Compound & Symmetry & Method & Result \\
\hline
La2YF3At6 & Cm & HSE06+D3(BJ) & cell volume V 721.6 Å³; number of formula units Z 2; volume per atom 30.07 Å³ \\
TaGe (tantalum germanide) & F-43m & r2SCAN meta-GGA & cell volume V 196.9 Å³; number of formula units Z 4 \\
La5GeSe4 & I4/m & r2SCAN+rVV10 & cell volume V 573.8 Å³; number of formula units Z 2; volume per atom 28.69 Å³ \\
wurtzite ZnSe & P63mc & PBE+U & cell volume V 94.49 Å³; number of atoms in the cell 4 \\
IrNi2Si4 & R-3m & GFN1-xTB (tight binding) & cell volume V (hexagonal axes, Z = 3) 323.0 Å³ \\
Hf3IrAl3Si2 (hafnium iridium aluminum silicide) & P-62m & DFT (PBEsol) & cell volume V 146.5 Å³; number of atoms in the cell 9 \\
CaCdV2O7 & C2 & r2SCAN+D3(BJ)-ATM & cell volume V 313.3 Å³; number of formula units Z 2; volume per atom 14.24 Å³ \\
stannite Cu2HgSnSe4 & - & r2SCAN meta-GGA & cell volume V (16 atoms) 394.9 Å³; volume per atom 24.68 Å³ \\
C13H10N2O6 & P-1 & r2SCAN+rVV10 & cell volume V (Z = 2) 585.9 Å³; volume per atom 9.450 Å³ \\
K2HgO2 (potassium mercury oxide) & I4/mmm & DFT-LDA & cell volume V 196.5 Å³; number of atoms in the cell 10; volume per atom 19.65 Å³ \\
Cs2H2FBr3 & Fmm2 & DFT-LDA & cell volume V (32 atoms) 910.1 Å³ \\
Ga4As3N & P-43m & DFT (PBEsol) & cell volume V (Z = 1) 154.8 Å³; volume per atom 19.35 Å³ \\